{"compound": "Ba2MgF6", "space_group": "P-3m1, no. 164", "method": "r²SCAN", "formation energy [eV atom⁻¹]": -4.07}
{"compound": "LuZr3", "space_group": "Pm-3m, no. 221", "method": "r²SCAN", "formation energy [eV atom⁻¹]": 0.11}
{"compound": "TbBeSi2", "space_group": "Cmcm, no. 63", "method": "GGA-PBE", "formation energy [eV atom⁻¹]": -0.41}
{"compound": "Ba3Al2O6", "space_group": "P-1", "observed": "Ba3Al2O6 (Pa-3): formation enthalpy -3522.5 kJ/mol (298 K)", "method": "r²SCAN", "formation energy [eV atom⁻¹]": -3.11}
{"compound": "Pb4IF7", "space_group": "Cmcm, no. 63", "method": "r²SCAN", "formation energy [eV atom⁻¹]": -2.34}
{"compound": "K2IrSe6", "space_group": "R-3, no. 148", "method": "r2SCAN+rVV10", "formation energy [eV atom⁻¹]": -0.65}
{"compound": "SrCaCu2Sb4", "space_group": "P4mm", "method": "r2SCAN+rVV10", "formation energy [eV atom⁻¹]": -0.58}
{"compound": "Na2GeTeO6", "space_group": "Fm-3m, no. 225", "method": "r²SCAN", "formation energy [eV atom⁻¹]": -1.50}
{"compound": "beta-HfNCl", "method": "GGA-PBE", "formation energy [eV atom⁻¹]": -1.84}
{"compound": "TlRuO3", "space_group": "P-31m, no. 162", "method": "r²SCAN", "formation energy [eV atom⁻¹]": -1.04}
{"compound": "ZnSn3S4", "space_group": "R3m, no. 160", "method": "r2SCAN+rVV10", "formation energy [eV atom⁻¹]": -0.48}
{"compound": "HfZr2NbN4", "space_group": "P-6m2, no. 187", "method": "r²SCAN", "formation energy [eV atom⁻¹]": -1.72}
{"compound": "Ti3Ni3SiGe2", "space_group": "P-62m, no. 189", "method": "r²SCAN", "formation energy [eV atom⁻¹]": -0.73}
{"compound": "K4NaTe3", "space_group": "I4/m, no. 87", "method": "r2SCAN+rVV10", "formation energy [eV atom⁻¹]": -1.19}
{"compound": "MgRh3", "space_group": "I4/mmm, no. 139", "method": "r²SCAN", "formation energy [eV atom⁻¹]": -0.23}
{"compound": "HfWNbC3", "space_group": "P3m1, no. 156", "method": "revPBE", "remark": "doubtful: it includes the strain energy of another functional's geometry", "formation energy [eV atom⁻¹]": -0.49}